Simulation summary

| Formula | Symmetry | Theory | Calculated band gap in the semiconducting spin channel [eV] |
|---|---|---|---|
| NaAgRhF6 | P42nm | DFT-r2SCAN | 2.52 |
| GdNi2O4 | Fd-3m | DFT-r2SCAN | 2.54 |
| Cr2ZrTaO8 | Cmmm | DFT-r2SCAN | 2.93 |
| Na4TlCu3F12 | Im-3 | r2SCAN+U | 2.95 |
| BaRhOF4 | Pbcm | DFT-r2SCAN | 2.40 |
| Li5PtO5 | C2/m | DFT-r2SCAN | 0.46 |